Simulation summary

With r²SCAN+rVV10, we obtain for La5Y3Se8 in R-3m, no. 166 a wavelength (dip in reflectance) of 400 nm and a reflectance (dip in reflectance) of 7 %.

Calculations on WC-type CrC in P-6m2 with r2SCAN yield a wavelength (dip in reflectance) of 470 nm and a reflectance (dip in reflectance) of 56 %.

Calculations on Pt2CuSn in I4/mmm, no. 139 with r2SCAN yield a wavelength (dip in reflectance) of 550 nm and a reflectance (dip in reflectance) of 46 %.

With r2SCAN, we obtain for ScPd2AgAl2 in P-3m1 a wavelength (dip in reflectance) of 440 nm and a reflectance (dip in reflectance) of 40 %.

Calculations on Mg7Pd2In2 in Immm, no. 71 with r2SCAN yield a wavelength (dip in reflectance) of 670 nm and a reflectance (dip in reflectance) of 61 %.

With r2SCAN, we obtain for LaPdCd2 in Cmcm, no. 63 a wavelength (dip in reflectance) of 720 nm and a reflectance (dip in reflectance) of 51 %.

Calculations on Y3Zn4Sn4 in Immm, no. 71 with r2SCAN yield a wavelength (dip in reflectance) of 500 nm and a reflectance (dip in reflectance) of 50 %.

Calculations on Hf3Ti3CoTe2 in P-62m, no. 189 with r2SCAN yield a wavelength (dip in reflectance) of 460 nm and a reflectance (dip in reflectance) of 45 %.

Calculations on Mn2Ni3P in R-3m, no. 166 with r2SCAN yield a wavelength (dip in reflectance) of 670 nm and a reflectance (dip in reflectance) of 54 %.

Calculations on Sc5NiAu4 in P4/mmm, no. 123 with r2SCAN yield a wavelength (dip in reflectance) of 500 nm and a reflectance (dip in reflectance) of 27 %.

Calculations on Y3C2Sb in P63/mmc with r2SCAN yield a wavelength (dip in reflectance) of 410 nm and a reflectance (dip in reflectance) of 30 %.

With r2SCAN, we obtain for BaRuZn2In in P4/mmm, no. 123 a wavelength (dip in reflectance) of 440 nm and a reflectance (dip in reflectance) of 30 %.

With r2SCAN, we obtain for Sc5CBi2Sb in P4/mmm, no. 123 a wavelength (dip in reflectance) of 580 nm and a reflectance (dip in reflectance) of 39 %.

With r2SCAN, we obtain for SrCu6P2 in P4/mmm a wavelength (dip in reflectance) of 420 nm and a reflectance (dip in reflectance) of 36 %.

Calculations on ScMnPdPt in F-43m with r2SCAN yield a wavelength (dip in reflectance) of 400 nm and a reflectance (dip in reflectance) of 33 %.

Calculations on Ti4NbMn5 in P4/mmm, no. 123 with r2SCAN yield a wavelength (dip in reflectance) of 580 nm and a reflectance (dip in reflectance) of 50 %.

Calculations on TaNbSi4 in C2/m, no. 12 with r2SCAN yield a wavelength (dip in reflectance) of 700 nm and a reflectance (dip in reflectance) of 45 %.

Calculations on ScNi5Al2 in I4/mmm with r2SCAN yield a wavelength (dip in reflectance) of 720 nm and a reflectance (dip in reflectance) of 54 %.

With r2SCAN, we obtain for CaLa2Ru in C2/m, no. 12 a wavelength (dip in reflectance) of 400 nm and a reflectance (dip in reflectance) of 48 %.

With r2SCAN, we obtain for Ti3SnB in P63/mmc a wavelength (dip in reflectance) of 540 nm and a reflectance (dip in reflectance) of 39 %.

Calculations on La2YCoIn in P4/mmm, no. 123 with r2SCAN yield a wavelength (dip in reflectance) of 560 nm and a reflectance (dip in reflectance) of 47 %.

Calculations on CaScTiIr2 in I-4m2, no. 119 with r2SCAN yield a wavelength (dip in reflectance) of 420 nm and a reflectance (dip in reflectance) of 43 %.

With r²SCAN+rVV10, we obtain for Ba2AlBiAs in P2_1/m, no. 11 a wavelength (dip in reflectance) of 600 nm and a reflectance (dip in reflectance) of 28 %.

Calculations on ScZr2Rh9 in P4/mmm, no. 123 with r2SCAN yield a wavelength (dip in reflectance) of 520 nm and a reflectance (dip in reflectance) of 48 %.